Simulation summary

## Ca₃ZnO₄ in Pm3̄m, #221
PBEsol results
conventional cell volume: 101.7 Å³
number of formula units Z: 1

## BaSrMnWO₆ in F4̄3m, #216
MACE-MPA-0 (machine-learned potential) results
volume of the unit cell (40 atoms): 567.7 Å³

## ZnGa2Po4 in Fmm2
PET-MAD-S 1.6 (machine-learned potential) results
unit cell volume: 922.1 Å³
number of atoms in the cell: 28

## Mg₂Bi in Fm3̄m, #225
PW91 results
unit cell volume: 361.9 Å³
number of atoms in the cell: 12

## Rb₅AuI₄ in I4/mmm, #139
r2SCAN+D3(BJ) results
volume of the conventional unit cell: 954.2 Å³
number of formula units Z: 2

## Na2Zn3F8 in C2/m
r2SCAN results
unit cell volume (26 atoms): 334.9 Å³

## Ba2BiSbO6 in R-3
vdW-DF-C09 results
unit cell volume (hexagonal axes): 477.0 Å³
number of atoms in the cell: 30

## zinc-blende GaN in F4̄3m, #216
revPBE+D3 results
unit cell volume (Z = 4): 91.84 Å³